* GeAsP in P21: r2SCAN+rVV10 theoretical energy band gap 1.07 eV